Computed values

Cu3Sn (311) surface (space group Pm-3m), 10.3-Å-thick slab | MS-B86bl | computed electronic band gap: 0.00 eV; vs lab value: bulk Cu3Sn (phase not stated): band gap = 0 eV (a metal, no gap)
Ag4Zn2TiGeSe8 (space group C2) | LC-ωPBE | computed electronic band gap: 6.55 eV